{"compound": "inverse perovskite PbCa3O", "method": "r2SCAN", "volume of the unit cell [Å³]": 113.1, "number of formula units Z": 1, "volume per atom [Å³]": 22.63}
{"compound": "Na2CoRh4B4", "space_group": "Fmmm", "method": "r2SCAN", "volume of the unit cell [Å³]": 561.0, "number of atoms in the cell": 44}
{"compound": "cubic LaAlO3", "space_group": "Pm-3m", "method": "PBEsol", "volume of the unit cell [Å³]": 53.63, "number of formula units Z": 1}
{"compound": "Mo5Ge3", "space_group": "I4/mcm, No. 140", "method": "r2SCAN", "volume of the unit cell (32 atoms) [Å³]": 480.6}
{"compound": "Sn2PtS6", "space_group": "P-3m1, No. 164", "method": "PBE+D3(BJ)", "volume of the unit cell (Z = 1) [Å³]": 187.0}
{"compound": "Pb2Sr", "space_group": "P-3m1, No. 164", "method": "PBEsol", "volume of the unit cell [Å³]": 101.4, "number of atoms in the cell": 3}
{"compound": "Cd3SSeTe", "space_group": "P3m1, No. 156", "method": "PBEsol", "volume of the unit cell [Å³]": 138.2, "number of atoms in the cell": 6}
{"compound": "TbLiCs2Cl6", "space_group": "Fm-3m, No. 225", "method": "r2SCAN", "volume of the unit cell (40 atoms) [Å³]": 1161}
{"compound": "ZrSc2PbO6", "space_group": "P2_1/c, No. 14", "method": "MACE-MPA-0 (machine-learned potential)", "volume of the unit cell [Å³]": 302.0, "number of atoms in the cell": 20}
{"compound": "PtRuNi2Si2", "space_group": "P4mm", "method": "PBEsol", "volume of the unit cell (Z = 1) [Å³]": 73.33}
{"compound": "SbS2", "space_group": "C2/m, No. 12", "method": "rev-vdW-DF2", "volume of the unit cell [Å³]": 562.4, "number of formula units Z": 8}
{"compound": "C5H7F2N5", "space_group": "Pnma, No. 62", "method": "r2SCAN+D3(BJ)", "volume of the unit cell (76 atoms) [Å³]": 669.2, "volume per atom [Å³]": 8.805}
{"compound": "Zr3Ba4O10", "space_group": "I4/mmm, No. 139", "method": "WC", "volume of the unit cell (Z = 2) [Å³]": 528.4}
{"compound": "ordered In0.5Ga0.5Se", "space_group": "P-1, No. 2", "method": "SevenNet-0 (machine-learned potential)", "volume of the unit cell [Å³]": 233.6, "number of atoms in the cell": 8}
{"compound": "Al2GaCa3Sb", "space_group": "Imm2, No. 44", "method": "PBE", "volume of the unit cell (14 atoms) [Å³]": 378.1}
{"compound": "hexagonal CdS", "method": "LDA", "volume of the unit cell [Å³]": 97.72, "number of atoms in the cell": 4}
{"compound": "Zn3Pd2RhZr3", "space_group": "P-62m, No. 189", "method": "r2SCAN", "volume of the unit cell (9 atoms) [Å³]": 152.8}
{"compound": "Cs2InBr5", "space_group": "P4/mmm", "method": "HSE06", "volume of the unit cell (8 atoms) [Å³]": 342.6}
{"compound": "BiAsS3", "space_group": "Pna2_1, No. 33", "method": "r2SCAN", "volume of the unit cell (20 atoms) [Å³]": 525.0}
{"compound": "ScRuP", "space_group": "Pnma", "method": "r2SCAN", "volume of the unit cell [Å³]": 180.5, "number of formula units Z": 4, "volume per atom [Å³]": 15.04}
{"compound": "C5H5N3S", "space_group": "P-1", "method": "HSE06+D3", "volume of the unit cell [Å³]": 304.2, "number of formula units Z": 2}
{"compound": "GaCoRuZr", "space_group": "F-43m, No. 216", "method": "HISS", "volume of the unit cell [Å³]": 227.8, "number of formula units Z": 4}
{"compound": "La2NSeF", "space_group": "C2/m", "method": "r2SCAN", "volume of the unit cell [Å³]": 442.4, "number of formula units Z": 4}
{"compound": "Nb3CuRh2", "space_group": "C2/m", "method": "HSE06", "volume of the unit cell (24 atoms) [Å³]": 365.8, "volume per atom [Å³]": 15.24}